First-principles data

BeCd2SeTe2 (space group P3m1, trigonal) | DFT (PBEsol) | average volume per atom: 27.9 Å3/atom
Sn4Ni3 (space group R-3m, rhombohedral) | r²SCAN+SOC | average DOS within approximately ±0.4 eV of the Fermi level: 0.386 states/eV per atom
V6TaZr (space group Amm2, orthorhombic), using the ZrTaNb6 cell parameters | HSEsol (remark: doubtful: a control may not isolate what it is meant to, or may not be quite as described) | average DOS within approximately ±0.2 eV of the Fermi level: 0.713 states/eV per atom
Ag2Ca2Ba (space group P21/m, monoclinic) | DFT (r2SCAN) | absorption cross section per particle volume (C_abs/V) for a small sphere immersed in water, 400 to 700 nm: 45 μm²/μm³ | absorption cross section per particle volume (C_abs/V) for a small sphere immersed in water, 700 to 1350 nm: 6.7 μm²/μm³